| Formula | Symmetry | Functional | Remark | Result |
|---|---|---|---|---|
| orthorhombic Ba₂CaBiO₅ (barium calcium bismuth oxide) | Cmc2₁ | DFT-r2SCAN | - | unit cell volume 628.6 Å³; number of formula units Z 4; volume per atom 17.46 Å³ |
| trigonal CdZn₃S₄ (cadmium zinc sulfide) | P3m1 | DFT-PBEsol | - | volume of the unit cell 164.0 Å³; number of formula units Z 1 |
| orthorhombic NbWMoCo₅ intermetallic | Amm2 | DFT-r2SCAN | doubtful | unit cell volume (16 atoms) 200.7 Å³ |
| YZr2B6 | P6/mmm | OFR2 | - | volume of the unit cell (Z = 1) 97.02 Å³ |
| trigonal GeSi₃Sn₂ | P3m1 | DFT-PBEsol | - | unit-cell volume 150.2 Å³; number of atoms in the cell 6 |
| berlinite (AlPO4) | P3121 | PET-OMat-S (machine-learned potential) | - | cell volume (18 atoms) 246.4 Å³ |
| tetragonal GeLuS | P4/nmm | PET-MAD-S 1.6 (machine-learned potential) | - | unit cell volume 117.4 Å³; number of atoms in the cell 6 |
| hexagonal Zr₃Sn intermetallic | P6₃/mmc | r²SCAN+rVV10 | - | unit cell volume (Z = 2) 176.8 Å³; volume per atom 22.10 Å³ |
| rhombohedral ZnSnN₂ (zinc tin nitride) | R3m | DFT-PBE | - | conventional cell volume (hexagonal axes) 168.9 Å³; number of formula units Z 3; volume per atom 14.08 Å³ |
| rhombohedral As₃ScSe₆ | R3m | PET-OMat-S+D3(BJ) (machine-learned potential) | - | volume of the conventional unit cell (hexagonal axes) 685.3 Å³; number of atoms in the cell 30 |
| cubic AlN₄P₃ | P4̄3m | PET-OMat-S (machine-learned potential) | - | unit cell volume (8 atoms) 95.89 Å³; volume per atom 11.99 Å³ |
| monoclinic In₂Se₂Te | Cc | r²SCAN+rVV10 | - | unit-cell volume (Z = 4) 630.2 Å³; volume per atom 31.51 Å³ |
| tetragonal TaTi₂Ru₃ intermetallic | P4/mmm | DFT-PBEsol | - | unit cell volume (Z = 1) 87.39 Å³; volume per atom 14.56 Å³ |
| cubic MgPtAgGa intermetallic | F4̄3m | DFT-PBEsol | - | conventional cell volume 254.0 Å³; number of atoms in the cell 16 |
| rhombohedral Ni₄O₅ | R3̄m | r²SCAN+U | - | cell volume (hexagonal axes) 249.8 Å³; number of atoms in the cell 27; volume per atom 9.250 Å³ |
| TiPdPtIn | F-43m | DFT-r2SCAN | - | unit-cell volume 263.8 Å³; number of formula units Z 4 |
| cubic CoPSe | P2₁3 | DFT-HSE06 | - | cell volume V 171.7 Å³; number of formula units Z 4 |
| hexagonal Ti₃Sb (titanium antimonide) | P6₃/mmc | DFT-r2SCAN | - | volume of the conventional unit cell (Z = 2) 140.7 Å³; volume per atom 17.59 Å³ |
| tetragonal In₂MoO₆ (indium molybdenum oxide) | P4₂/mnm | r²SCANh | - | unit cell volume (18 atoms) 219.1 Å³ |
| tetragonal Hf₂Zr₃O₁₀ (hafnium zirconium oxide) | I4/mmm | DFT-PBE | - | unit-cell volume 331.6 Å³; number of formula units Z 2 |
| trigonal B₆CoGa₅O₁₈ | P3̄ | DFT-r2SCAN | - | conventional cell volume 253.5 Å³; number of atoms in the cell 30 |
| trigonal ZrCl (zirconium chloride) | P3̄m1 | r²SCAN+rVV10 | - | unit cell volume 88.48 Å³; number of formula units Z 2 |
| rock-salt ThN | Fm-3m | DFT-r2SCAN | - | unit cell volume (Z = 4) 138.2 Å³ |
| orthorhombic Zr₂Re₇N₁₄ (zirconium rhenium nitride) | Amm2 | DFT-r2SCAN | - | volume of the unit cell (46 atoms) 534.1 Å³ |
| trigonal Al₂AsP | P3̄m1 | DFT-r2SCAN | - | unit cell volume 271.5 Å³; number of formula units Z 4 |
| monoclinic Ag₂AsBiO₆ | C2 | SevenNet-0 (machine-learned potential) | - | unit cell volume 292.8 Å³; number of formula units Z 2; volume per atom 14.64 Å³ |
| orthorhombic Pd₅Al₃ intermetallic | Pbam | DFT-r2SCAN | - | cell volume V 228.6 Å³; number of atoms in the cell 16 |
| cubic perovskite CaHfO₃ | Pm3̄m | revTPSS | - | cell volume 68.21 Å³; number of formula units Z 1 |
| trigonal Pd₃AgCu₂ intermetallic | P3̄m1 | DFT-r2SCAN | - | volume of the unit cell (6 atoms) 85.42 Å³ |
| LaSc2Cu9 | R-3m | DFT-r2SCAN | - | cell volume (hexagonal axes) 544.3 Å³; number of atoms in the cell 36; volume per atom 15.12 Å³ |
| rhombohedral TiTaSi₂ (titanium tantalum silicide) | R3̄m | LAK | - | cell volume (hexagonal axes, 12 atoms) 203.6 Å³ |
| hexagonal NpN (neptunium nitride) | P6₃mc | DFT-r2SCAN | - | volume of the conventional unit cell (4 atoms) 76.45 Å³ |